Simulation summary

We ran r2SCAN with spin–orbit coupling on RbAgCdSe2 [Cmme] and found that its valence spin splitting is 0.00 meV, its valence spin splitting coefficient α is 0.00 eV Å, its conduction spin splitting is 0.00 meV and its conduction spin splitting coefficient α is 0.00 eV Å.
We ran r2SCAN+U on Na3Li3MnCl8 [No. 166] and found that its energy above hull is 9 meV/atom and its density is 2.30 g/cm³.
We ran DFT (r2SCAN) on Ni2RhSb6 [No. 162] and found that its plasma frequency is 3.29 eV, its rms Fermi velocity is 5.56 ×10⁵ m/s, its resistivity times mean free path is 27.1 ×10⁻¹⁶ Ω m², its lowest plasma frequency is 2.72 eV, its highest plasma frequency is 4.21 eV and its resistivity times mean free path along best axis is 18.2 ×10⁻¹⁶ Ω m².
We ran r2SCAN+rVV10 on C10H18CuN4O14P4 [P-1] and found that its mean Bader charge (N) is -1.35 e, its mean Bader charge (H) is 0.37 e, its mean Bader charge (Cu) is 1.28 e, its mean Bader charge (C) is 0.33 e, its mean Bader charge (P) is 3.63 e and its mean Bader charge (O) is -1.45 e.
We ran r2SCAN+rVV10 on Ca4AsAt5 [No. 12] and found that its formation energy is -1.57 eV/atom.
When a (010)-oriented surface of orthorhombic Ti3Sn (10.4 Å film) is calculated with rev-vdW-DF2, the density of states within about 0.2 eV of the Fermi level is 1.416 states/eV per atom.
We ran r2SCAN+U on Rb2KMnO4 [No. 44] and found that its electron effective mass is 5.90 m_e.
When AgCrHfS4 [Imma] (at 300 K) is calculated with DFT (r2SCAN), the frequency below which heat is carried (50%) is 37 cm-1 and the frequency below which heat is carried (90%) is 146 cm-1.
When holes in Th3Sb4 [I-43d] is calculated with r2SCAN with spin–orbit coupling (remark: The undoped crystal's own electrons and holes change the coefficient by 10 μV/K or more up to 10¹⁹ per cm³ at 300 K, up to 10²⁰ at 600 K and up to 10²⁰ at 900 K, and the second set's often at heavier doping and lower temperature too. Those values hang on the gap, and on giving electrons and holes the same relaxation time. r2SCAN usually makes a gap too narrow. HSE06 gives these bands a gap of 0.07 eV), the highest power factor over relaxation time (300 K) is 16 ×10¹⁰ W/(m K² s), the highest power factor over relaxation time (600 K) is 35 ×10¹⁰ W/(m K² s) and the highest power factor over relaxation time (900 K) is 46 ×10¹⁰ W/(m K² s).
When Ca6SeS5 [C2/m] (at 600 K) is calculated with DFT (r2SCAN), the median free path (heat carriers) is 24 nm, the median speed (heat carriers) is 3.2 km/s and the median lifetime (heat carriers) is 7.3 ps.
We ran r2SCAN+rVV10 on Cs2Au2SnS4 [No. 70] and found that its mean phonon frequency (Cs) is 55 cm-1, its mean phonon frequency (Au) is 75 cm-1, its mean phonon frequency (Sn) is 142 cm-1 and its mean phonon frequency (S) is 241 cm-1.
When Ni2PtCu2Zn2 [C2/m] is calculated with DFT (r2SCAN), the states at Fermi level with spin-orbit coupling is 0.58 per eV per atom and the cohesive energy with spin-orbit coupling is 3.74 eV/atom.
When the (10-10) surface of LaCuSn [P63/mmc] (ending in half a plane of La over CuSn) is calculated with DFT (r2SCAN), the surface energy is 1.27 J/m2.
When La4NiIr2 [No. 12] is calculated with DFT (r2SCAN), the plasma frequency is 3.23 eV, the rms Fermi velocity is 3.72 ×10⁵ m/s, the resistivity times mean free path is 18.4 ×10⁻¹⁶ Ω m², the lowest plasma frequency is 2.96 eV, the highest plasma frequency is 3.55 eV and the resistivity times mean free path along best axis is 15.1 ×10⁻¹⁶ Ω m².
We ran DFT (r2SCAN) on SrAu2Zn6 [P4/mmm] and found that its interband ε2 (0.5 eV) is 65, its interband ε2 (0.75 eV) is 50, its interband ε2 (1 eV) is 39, its interband ε2 (1.25 eV) is 28, its interband ε2 (1.5 eV) is 18 and its interband ε2 (2 eV) is 31.
We ran DFT (r2SCAN) on LaMg11Pt [C2/m] and found that its states at the Fermi level per eV per atom of its element (La 5d) is 1.65, its states at the Fermi level per eV per atom of its element (La 4f) is 0.10 and its states at the Fermi level per eV per atom of its element (Pt 5d) is 0.21.
When CB electrons in Y2SeS2 [No. 71] is calculated with HSE06 with spin–orbit coupling, the highest power factor over relaxation time (with a coefficient of at least 100 microvolt per K, 300 K) is 4.1 ×10¹⁰ W/(m K² s) and the highest power factor over relaxation time (with a coefficient of at least 100 microvolt per K, 600 K) is 15 ×10¹⁰ W/(m K² s).
We ran DFT (r2SCAN) on Ti2MoSn [No. 123] and found that its interband ε2 (3 eV) is 20 and its interband ε2 (5 eV) is 10.
We ran r2SCAN+U on Mn12O7F17 [No. 1] and found that its volume is 11.7 Å³/atom.
We ran DFT (r2SCAN) on EuGa2O4 [Ama2] and found that its calculated band gap is 0.00 eV.
We ran r2SCAN+rVV10 on bcc Mo(110) on cubic BAs(110) and found that its shortest distance across is 2.18 Å and its interface dipole is -0.22 eV.
When C28H28CoN2O6 [No. 2] is calculated with r2SCAN+rVV10, the site moments (Co) is 2.56 μB.
We ran r2SCAN+U on Li5CrBr8 [No. 65] and found that its formation energy is -1.53 eV/atom.
We ran DFT (r2SCAN) on RuCu2Zn8 [C2/m] and found that its site moments (Ru) is 0.47 μB.
We ran DFT (r2SCAN) on PdCu4Au3 [Pmma] and found that its interband ε2 (3 eV) is 8.2 and its interband ε2 (5 eV) is 4.7.
We ran DFT (r2SCAN) on SrCaLa2Rh [P4/mmm] and found that its field gradient Vzz (Rh) is -16.9 ×10²¹ V/m² and its field gradient's asymmetry (Rh) is 0.00.
When KHTeOF4 [P21] is calculated with DFT (r2SCAN) (remark: signs depend on the cell's orientation), the ions' part of the Pockels coefficient (r32) is 1.51 pm/V, the ions' part of the Pockels coefficient (r12) is 1.04 pm/V, the ions' part of the Pockels coefficient (r43) is 0.38 pm/V, the ions' part of the Pockels coefficient (r61) is -0.46 pm/V, the ions' part of the Pockels coefficient (r22) is 0.51 pm/V and the ions' part of the Pockels coefficient (r41) is 0.30 pm/V.
We ran DFT (r2SCAN) on Lu3Ni2Au [P4/mmm] and found that its lowest optical phonon at the zone centre (negative if imaginary) is 63.33 cm⁻¹.
We ran r2SCAN+rVV10 with HSE06 band edges on the rhombohedral HgIn(11-20)/chalcopyrite ZnSnSb2(100) contact (remark: this method failed a lab check: a barrier's change between two metals on one substrate) and found that its electron barrier is 0.28 eV and its hole barrier is 0.08 eV.
We ran r2SCAN+rVV10 on LaYAu2Bi4 [No. 99] and found that its volume is 26.6 Å³/atom.
When NaTaN2 [No. 166] is calculated with r2SCAN shifted to the HSE06 gap, the calculated onset above band gap is 0.67 eV, the onset of direct absorption at 10 per μm is 2.97 eV, the direct absorption at 589 nm is 0.00 per μm and the efficiency of an ideal solar cell 0.5 μm thick by direct absorption is 4.1 %.
We ran r2SCAN with HSE06's shift on amorphous GeTeS (atomic ratio Ge:Te:S = 34:33:33) (remark: a learned potential made the glass) and found that its refractive index at 1550 nm is 3.051.